Compound; Symmetry; Functional; Result
Sc₁₄HfNb; Amm2, orthorhombic; DFT (r2SCAN); "ρλ along the worst axis 38.2 ×10⁻¹⁶ Ω m²; degree of transport spin polarisation 27 %"
La₂Pd₅Pt; Pbam, orthorhombic; DFT (r2SCAN); ρλ along the worst axis 23.2 ×10⁻¹⁶ Ω m²
Ba₂GaAmSe₅; P-1, triclinic; r2SCAN+rVV10; "ρλ along the worst axis 526 ×10⁻¹⁶ Ω m²; degree of transport spin polarisation 100 %"
Mg₃In₁₃; P4/mmm, tetragonal; DFT (r2SCAN); ρλ along the worst axis 13.2 ×10⁻¹⁶ Ω m²
La₂CuAu₃Ga₄; P-4m2, tetragonal; DFT (r2SCAN); ρλ along the worst axis 21.0 ×10⁻¹⁶ Ω m²
Y₂Al₃Si₂; C2/m, monoclinic; DFT (r2SCAN); ρλ along the worst axis 22.6 ×10⁻¹⁶ Ω m²
FeNi₁₄Ru; Amm2, orthorhombic; DFT (r2SCAN); "ρλ along the worst axis 14.2 ×10⁻¹⁶ Ω m²; degree of transport spin polarisation 42 %"
IrCuZn₂; Pmmn, orthorhombic; DFT (r2SCAN); ρλ along the worst axis 17.3 ×10⁻¹⁶ Ω m²
Cu₄Au₃Al₄; I4/mmm, tetragonal; DFT (r2SCAN); ρλ along the worst axis 26.4 ×10⁻¹⁶ Ω m²
Ni₅Pt₆; P2/m, monoclinic; DFT (r2SCAN); "ρλ along the worst axis 12.0 ×10⁻¹⁶ Ω m²; degree of transport spin polarisation 42 %"
CaCuP₂; Fmm2, orthorhombic; DFT (r2SCAN); ρλ along the worst axis 71.1 ×10⁻¹⁶ Ω m²
V₂IrPd₃; Pmm2, orthorhombic; DFT (r2SCAN); ρλ along the worst axis 24.5 ×10⁻¹⁶ Ω m²
Sr₂Mg₁₂Al₇; P-3, trigonal; DFT (r2SCAN); ρλ along the worst axis 23.5 ×10⁻¹⁶ Ω m²
Mn₃Pt₄Al; I4/mmm, tetragonal; DFT (r2SCAN); ρλ along the worst axis 25.3 ×10⁻¹⁶ Ω m²
La₂IrAgGa; P2₁/m, monoclinic; DFT (r2SCAN); ρλ along the worst axis 29.0 ×10⁻¹⁶ Ω m²
Ni₅Zn₂Si; I4/mmm, tetragonal; DFT (r2SCAN); ρλ along the worst axis 11.9 ×10⁻¹⁶ Ω m²